Simulation summary

[r2SCAN meta-GGA] Pb2Si3Ge5 (I-4m2): cell volume = 499.7 Å³, number of atoms in the cell = 20
[r2SCAN meta-GGA] AlPt₂Mg (Fm3̄m): cell volume = 237.1 Å³, number of formula units Z = 4, volume per atom = 14.82 Å³
[DFT (PBEsol)] ordered ZnS₀.₅Se₀.₅ (R3m): cell volume (hexagonal axes, 12 atoms) = 248.6 Å³
[PET-OMAD-S (machine-learned potential)] rock-salt NbC (Fm-3m): cell volume (Z = 4) = 88.25 Å³, volume per atom = 11.03 Å³
[r²SCAN+SOC] Sc₃HfBe₈ (Fmmm): cell volume (48 atoms) = 653.2 Å³
[r²SCAN+rVV10] AcLa₄ (Cmcm): cell volume = 1510 Å³, number of atoms in the cell = 40, volume per atom = 37.75 Å³
[BEEF-vdW] CoFeLaB₂ (I4̄m2): cell volume = 135.3 Å³, number of formula units Z = 2
[GFN1-xTB (tight binding)] AlGa₂P₃ (I4̄m2): cell volume (12 atoms) = 265.3 Å³, volume per atom = 22.10 Å³
[r²SCAN+rVV10] Li3YBr4Cl2 (C2): cell volume = 483.2 Å³, number of formula units Z = 2
[DFT (PBEsol)] SnSi2C3 (Cm): cell volume = 373.0 Å³, number of atoms in the cell = 24
[SCAN] SnBaO₃ (Imma): cell volume (20 atoms) = 281.9 Å³
[B3LYP] kamiokite (Mo₃Fe₂O₈): cell volume = 298.2 Å³, number of atoms in the cell = 26